orthorhombic K2AuVSe4 (#70); r2SCAN+rVV10; enthalpy of formation -0.95 eV/atom
monoclinic NaLi2(NH)(NH2) (#6); DFT (r2SCAN); enthalpy of formation -0.48 eV/atom
cubic Ca3MgZn (#221); DFT (r2SCAN); enthalpy of formation -0.07 eV/atom
tetragonal Ni4ZnGa3Pb (#129); DFT (PBEsol); enthalpy of formation -0.29 eV/atom